Simulation summary

* Li₁₀Hf₂MoN₈ (space group P2₁/m): r²SCAN conventional cell volume (Z = 2) 415.8 Å³, volume per atom 9.900 Å³
* V₃Re₇ (space group P3m1): PBEsol cell volume (10 atoms) 142.8 Å³
* YNiAl (space group P-62m): PBE cell volume (9 atoms) 164.5 Å³
* SnO₂ (space group P6₂22): SevenNet-0 (machine-learned potential) unit cell volume (Z = 3) 210.5 Å³
* TaRh3Zn2 (space group P4/mmm): r²SCAN conventional cell volume (Z = 1) 85.92 Å³
* V₂WRu₃Si₃ (space group Amm2): r²SCAN volume of the unit cell (Z = 2) 245.6 Å³, volume per atom 13.65 Å³
* Cu₃CdFeGaTa₂O₁₂ (space group P-1): r2SCAN+U cell volume 210.4 Å³, number of atoms in the cell 20
* Ru₆Ag₆CuNi₃ (space group Fmm2): r2SCAN+rVV10 unit cell volume (64 atoms) 898.5 Å³
* AgCuPdSn (space group F-43m): LDA cell volume V 249.1 Å³, number of atoms in the cell 16
* CdBe3S3Se (space group Pmm2): SevenNet-l3i5+D3(BJ) (machine-learned potential) cell volume V 136.3 Å³, number of atoms in the cell 8, volume per atom 17.03 Å³
* half-Heusler LiCaP: r2SCANh conventional cell volume 273.4 Å³, number of atoms in the cell 12
* Ti2Co2Al (space group Immm): r²SCAN cell volume V 136.0 Å³, number of formula units Z 2
* CsRbGeO₃ (space group C2/m): r²SCAN volume of the unit cell (Z = 4) 496.1 Å³
* Ag₆InGa (space group P4/mmm): r²SCAN volume of the conventional unit cell 141.2 Å³, number of formula units Z 1
* zinc blende BP (space group F-43m): PBE volume of the conventional unit cell 94.13 Å³, number of formula units Z 4, volume per atom 11.77 Å³
* rutile-type IrO₂: r2SCANh unit cell volume (Z = 2) 63.36 Å³
* Be2Zn4Se2Te3S (space group Cm): HSE06 unit cell volume 557.4 Å³, number of atoms in the cell 24
* Cr3TiO6 (space group P1): r2SCAN+rVV10 unit cell volume 97.90 Å³, number of atoms in the cell 10
* δ-AuSn: r²SCAN unit-cell volume (Z = 2) 92.00 Å³
* wurtzstannite Cu₂ZnSnS₄: r²SCAN unit cell volume 317.1 Å³, number of formula units Z 2
* MgZn2O3 (space group P-3m1): SevenNet-l3i5 (machine-learned potential) cell volume V 60.02 Å³, number of formula units Z 1
* Na2MgMn3Cl11 (space group Cm): r2SCAN+U unit cell volume 807.8 Å³, number of atoms in the cell 34
* ZnV₂N₄ (space group Fd-3m): rev-vdW-DF2+U unit cell volume (Z = 8) 566.7 Å³
* In₅P₄As (space group I-4m2): PET-OMAD-S+D3(BJ) (machine-learned potential) volume of the conventional unit cell 504.1 Å³, number of formula units Z 2
* Tl₆SI₄ (space group P4/mnc): LDA cell volume (22 atoms) 730.0 Å³
* Mn₄NBr₅ (space group P-3m1): r2SCAN+U+rVV10 unit cell volume 447.8 Å³, number of atoms in the cell 20, volume per atom 22.39 Å³
* YSi2 (space group Fddd): BEEF-vdW cell volume V (Z = 8) 457.8 Å³
* Ti3GaN (space group Pm-3m): PET-OMAD-S (machine-learned potential) unit cell volume 67.13 Å³, number of atoms in the cell 5
* CrIn₂Se₂S₂ (space group Imma): PET-OMat-S (machine-learned potential) volume of the conventional unit cell (28 atoms) 677.8 Å³
* NaIO₄ (space group P2₁/c): r²SCAN volume of the unit cell 152.4 Å³, number of atoms in the cell 12, volume per atom 12.70 Å³
* LaYO₃ (space group P3m1): rev-vdW-DF2 unit cell volume (5 atoms) 75.52 Å³
* Ti₄AlC₂As (space group P-6m2): MACE-MPA-0 (machine-learned potential) conventional cell volume 108.2 Å³, number of formula units Z 1, volume per atom 13.52 Å³